{"compound": "RbNaB2Br8", "space_group": "R-3", "method": "r2SCAN+rVV10", "convex hull distance ΔE_hull [meV/atom]": 0.0, "cohesive energy of the solid [eV per atom]": 3.23, "mass density [g/cm3]": 3.79}
{"compound": "zinc-blende GaAs", "system": "(Ga_As + Te_As) complex", "method": "DFT-r2SCAN", "ΔE relative to the closest pair (lowest found, q = -1, d = 5.67 Å) [eV]": 0.15}
{"compound": "HfZrCS", "space_group": "#164", "method": "DFT-r2SCAN", "EFG tensor eigenvalue V_zz for Hf [×10²¹ V/m²]": 2.12, "asymmetry parameter of the electric field gradient at Hf": 0.00, "Hf quadrupolar coupling magnitude [MHz]": 173, "Hf NQR frequency ν_NQR (highest line) [MHz]": 37.1, "EFG tensor eigenvalue V_zz for Zr [×10²¹ V/m²]": 1.17, "asymmetry parameter of the electric field gradient at Zr": 0.00}
{"compound": "Sr2IrO4", "space_group": "#139", "method": "BLYP", "remark": "doubtful: it includes the strain energy of another functional's geometry", "formation enthalpy [eV per atom]": -2.06}
{"compound": "BaSbF", "space_group": "#11", "method": "r2SCAN+rVV10", "EFG tensor eigenvalue V_zz for Ba [×10²¹ V/m²]": -1.27, "asymmetry parameter of the electric field gradient at Ba": 0.05, "Ba quadrupolar coupling magnitude [MHz]": 7.25, "Ba NQR frequency ν_NQR (highest line) [MHz]": 3.63, "EFG tensor eigenvalue V_zz for Sb [×10²¹ V/m²]": -50.8, "asymmetry parameter of the electric field gradient at Sb": 0.18}
{"compound": "NbPS", "space_group": "#71", "method": "DFT-r2SCAN", "ħω_p (r²SCAN) [eV]": 2.75, "r2SCAN resistivity of a square wire of width 8 nm at room temperature [μΩ-cm]": 89.1, "phonon-limited resistivity at 77 K from the Ziman formula (r2SCAN) [μΩ-cm]": 12.74, "electron transport lifetime τ_tr at room temperature (Drude model, r2SCAN) [fs]": 6.9, "temperature coefficient of the phonon-limited resistivity at room temperature [% per K]": 0.381, "resistivity ratio of the least conductive to the most conductive direction at the r2SCAN level": 2.15}
{"compound": "LaRuAl", "space_group": "#62", "method": "DFT-r2SCAN", "abs. cross section per particle volume (small sphere in water, 400–700 nm) [μm²/μm³]": 13, "abs. cross section per particle volume (small sphere in water, 700–1350 nm) [μm²/μm³]": 3.9}
{"compound": "SnSbSe4", "space_group": "#10", "method": "r2SCAN+rVV10", "ħω_p (intraband, unscreened) [eV]": 2.58, "smallest principal value of unscreened ħω_p [eV]": 1.55, "lowest plasmon frequency [eV]": 0.82, "interband threshold energy E_ib [eV]": 0.91, "energy width of the transparent range above the plasmon [eV]": 0.09, "α_s (opaque sample) [%]": 67}
{"compound": "CsSmS2", "space_group": "#166", "method": "r2SCAN+rVV10", "S quadrupolar coupling magnitude [MHz]": 0.152, "S NQR frequency ν_NQR (highest line) [MHz]": 0.076}
{"compound": "C20H26CdN4O12S2", "space_group": "P-1", "method": "r2SCAN+rVV10", "N 2p orbital occupancy per atom": 3.5, "occupied N 2p band centre relative to the VBM [eV]": -5.12, "H 1s orbital occupancy per atom": 0.6, "occupied H 1s band centre relative to the VBM [eV]": -6.00, "Cd 4d orbital occupancy per atom": 10, "occupied Cd 4d band centre relative to the VBM [eV]": -5.84}
{"compound": "TiZn5", "space_group": "Immm", "method": "DFT-r2SCAN", "average volume per atom [Å3/atom]": 14.9}
{"compound": "3R-WS2", "space_group": "#160", "method": "r2SCAN+rVV10 with HSE06 band edges", "p-type Fermi-level pinning energy relative to the valence band maximum [eV]": -1.95, "E_C − E_F at the n-type dopability limit [eV]": -0.90}
{"compound": "Ga5B2P4Sb3", "space_group": "#160", "method": "DFT (LDA)", "remark": "doubtful: it includes the strain energy of another functional's geometry", "formation enthalpy [eV per atom]": -0.09}
{"compound": "P-6m2 NbN(10-10) on P42/mnm CoF2(110)", "method": "r2SCAN+rVV10 with HSE06 band edges", "remark": "this method failed a lab check: a barrier's change between two metals on one substrate", "Schottky barrier to the conduction band [eV]": 3.40, "Schottky barrier to the valence band [eV]": 1.57}
{"compound": "EuCu2Si2", "space_group": "I4/mmm", "system": "at 16 GPa", "method": "DFT-PBEsol", "average volume per atom [Å3/atom]": 14.2}
{"compound": "C9H13CuIN9S3", "space_group": "#2", "method": "r2SCAN+rVV10", "elastic modulus c11 [GPa]": 21.2, "elastic modulus c12 [GPa]": 10.2, "elastic modulus c13 [GPa]": 9.2, "elastic modulus c22 [GPa]": 17.7, "elastic modulus c23 [GPa]": 9.7, "elastic modulus c33 [GPa]": 16.4}
{"compound": "RbMnF4·H2O", "space_group": "C2/c", "method": "DFT-HSE06", "optical dielectric constant": 2.20, "optical refractive index": 1.48, "Δn": 0.045, "reflectivity below the band gap": 0.038, "electronic polarizability [Å³ per formula unit]": 7.79}
{"compound": "La2RuC", "space_group": "#71", "system": "ruthenium-99 Mössbauer spectra", "method": "r2SCAN+rVV10", "chemical isomer shift of Ru relative to ruthenium metal [mm/s]": 0.07, "eQV_zz(Ru) [mm/s]": -2.25, "EFG tensor eigenvalue V_zz for Ru [×10²¹ V/m²]": -29.0, "asymmetry parameter of the electric field gradient at Ru": 0.07}
{"compound": "ZrNbAl", "space_group": "#129", "method": "PBEsol+DMFT", "largest persistent d-electron local moment in the paramagnet [Bohr magnetons]": 0.138, "largest instantaneous d-shell magnetic moment [Bohr magnetons]": 1.745, "quasiparticle mass enhancement": 1.060}
{"compound": "La4Fe6O15", "space_group": "Cm", "method": "DFT-HSE06", "calculated minimum vertical gap between the valence and conduction bands [eV]": 3.26}
{"compound": "HfZrTiSiO8", "space_group": "#82", "method": "MACE-MPA-0+D3(BJ) (machine-learned potential)", "formation enthalpy [eV per atom]": -3.39}
{"compound": "MnZr4S8", "space_group": "#216", "method": "DFT-r2SCAN", "g(E_F) [per eV per atom]": 0.52}
{"compound": "Ba3Zr2TiO9", "space_group": "#164", "system": "(01-11) facet, top layer Ba3O3, then Zr2TiO6 and, on the other side, top layer Zr2TiO6, then Ba3O3", "method": "DFT-r2SCAN", "mean surface energy γ [J m⁻²]": 1.15, "energy of occupied surface states above the valence band maximum [eV]": 0.95, "mean surface stress (f_xx + f_yy)/2 (tension positive) [N/m]": 2.0}
{"compound": "Ti6ZnSn", "space_group": "P4/mmm", "method": "DFT (LDA)", "D(E) averaged from about 0.4 eV below to about 0.4 eV above E_F [states/eV per atom]": 1.363}
{"compound": "SrCaSeS", "space_group": "#160", "system": "(10-17) facet, top layer half a plane of Ca, then S and, on the other side, top layer half a plane of Ca, then Se", "method": "r2SCAN+rVV10", "mean surface energy γ [J m⁻²]": 0.84, "energy of occupied surface states above the valence band maximum [eV]": 0.23, "mean surface stress (f_xx + f_yy)/2 (tension positive) [N/m]": 0.1}
{"compound": "Mg3AgGa12", "space_group": "#123", "method": "DFT-r2SCAN", "Ag 4d projected DOS at the Fermi level (states/eV per Ag atom)": 0.066, "Ga 4s projected DOS at the Fermi level (states/eV per Ga atom)": 0.11, "Ga 4p projected DOS at the Fermi level (states/eV per Ga atom)": 0.26}
{"compound": "CaCuSb", "space_group": "P63/mmc", "method": "DFT-r2SCAN", "ω_p (E ∥ b) [eV]": 0.44, "ω_p,c [eV]": 0.22}
{"compound": "SnS2", "space_group": "#166", "method": "r2SCAN+rVV10", "highest phonon frequency ω_max [cm-1]": 362, "phonon band center [cm-1]": 211, "T_D derived from the average phonon frequency [K]": 405, "widest phononic band gap [cm-1]": 11, "vibrational zero-point energy [meV/atom]": 39.3, "specific heat at constant volume at 298 K [J/g·K]": 0.371}
{"compound": "MgNiAl5", "space_group": "I4/mmm", "method": "PET-MAD, harmonic, on a structure that the potential relaxed and DFT didn't", "minimum optical mode frequency at Γ from a machine-learning force field (MLFF, imaginary modes negative) [cm-1]": 87, "ML-potential frequency of the top Gamma-point phonon excluding the LO shift [cm-1]": 370, "lowest phonon frequency at cell-doubling wavevectors from a machine-learning potential (negative if imaginary) [cm-1]": 38, "MLIP minimum phonon frequency ω_min (negative if imaginary, otherwise 0) [cm-1]": 0, "phonon ω_max (MLIP) [cm-1]": 388, "average phonon frequency from a machine-learning interatomic potential [cm-1]": 224}
{"compound": "Zn2HgS3", "space_group": "P1", "method": "r2SCAN+rVV10", "conduction-band effective mass [m_e]": 0.19}
{"compound": "Al3B28", "space_group": "#1", "method": "DFT-r2SCAN", "mass density [g/cm3]": 2.62}
{"compound": "V2O5", "space_group": "#43", "measured": "V2O5 (Pmmn): static permittivity 13.8", "method": "DFT-r2SCAN", "static dielectric constant ε_0": 5.7}